Computed values

rock-salt titanium mononitride was studied in DFT-LDA, where its volume of the conventional unit cell (Z = 4) equals 72.66 Å³.
Tl2Hg3Se4 (thallium mercury selenide) (#15) was studied in SCAN, where its volume of the conventional unit cell (36 atoms) equals 1044 Å³.
Within MACE-MPA-0 (machine-learned potential), BaNiO3 (P63mc) is found to have a volume of the conventional unit cell of 136.7 Å³ and a number of atoms in the cell of 10.
IrPtGeSi (#6) was studied in PET-OMAD-S (machine-learned potential), where its volume of the conventional unit cell equals 120.9 Å³, its number of formula units Z equals 2 and its volume per atom equals 15.11 Å³.
Within DFT-LDA, OsPd8 intermetallic (#139) (remark: doubtful) is found to have a volume of the conventional unit cell of 254.4 Å³ and a number of atoms in the cell of 18.
Within DFT (PBEsol), ScAsTe (#129) is found to have a volume of the conventional unit cell of 128.1 Å³, a number of formula units Z of 2 and a volume per atom of 21.35 Å³.
Within PET-OMat-S (machine-learned potential), RhNi2Al4 intermetallic (#12) is found to have a volume of the conventional unit cell (14 atoms) of 192.8 Å³.
sanmartinite (zinc tungstate) was studied in DFT (PBE), where its volume of the conventional unit cell equals 136.2 Å³ and its number of formula units Z equals 2.